Computed values

compound	space group	theory	remark	result
tetragonal CeCo₂B₂C	I4/mmm, #139	DFT-r2SCAN	-	volume of the conventional unit cell 130.1 Å³; number of formula units Z 2
PtF2	P42/mnm	DFT-PBE	doubtful: it relaxed to a cell whose proportions differ from the given one's by over 8%	volume of the conventional unit cell (Z = 2) 87.82 Å³
HfCrGa4	Pmmm	PET-OMat-S (machine-learned potential)	-	volume of the conventional unit cell (Z = 1) 100.0 Å³
Sb$_3$AsSe$_6$	R3, no. 146	DFT-r2SCAN	-	volume of the conventional unit cell (hexagonal axes) 1025 Å³; number of atoms in the cell 30
Sr2AlGe3	Pnma	DFT-r2SCAN	-	volume of the conventional unit cell 615.8 Å³; number of formula units Z 4
Cu$_5$BSe$_4$	I-42m, no. 121	DFT-r2SCAN	-	volume of the conventional unit cell 330.6 Å³; number of atoms in the cell 20
Mo$_{12}$Fe$_{12}$C$_5$	F-43m, no. 216	DFT-r2SCAN	-	volume of the conventional unit cell (116 atoms) 1419 Å³
NbNi$_2$Si$_2$	I4/mmm, no. 139	DFT-r2SCAN	-	volume of the conventional unit cell 127.5 Å³; number of formula units Z 2
CaSn3Se4	Pm-3m	PET-MAD-S 1.6 (machine-learned potential)	-	volume of the conventional unit cell 217.4 Å³; number of formula units Z 1
Cd3Hg2SeTe4	I-4m2	DFT-r2SCAN	-	volume of the conventional unit cell 680.6 Å³; number of atoms in the cell 20; volume per atom 34.03 Å³
CoRu$_5$Al$_6$	Immm, no. 71	DFT-r2SCAN	-	volume of the conventional unit cell (24 atoms) 312.5 Å³
SrCaYBiO$_6$	P-1, no. 2	DFT-r2SCAN	-	volume of the conventional unit cell 286.8 Å³; number of atoms in the cell 20
cubic magnesium germanide	-	r2SCAN+D3(BJ)	-	volume of the conventional unit cell 252.9 Å³; number of formula units Z 4
AuIn$_2$	Fm-3m, no. 225	HSE06+D3	-	volume of the conventional unit cell (Z = 4) 268.7 Å³
Ba$_2$Ni$_5$Zn$_{12}$	R-3m, no. 166	DFT-r2SCAN	-	volume of the conventional unit cell (hexagonal axes, 57 atoms) 912.0 Å³
TlZr$_2$AsSe$_2$	R3m, no. 160	r2SCAN+rVV10	-	volume of the conventional unit cell (hexagonal axes, Z = 3) 426.6 Å³; volume per atom 23.70 Å³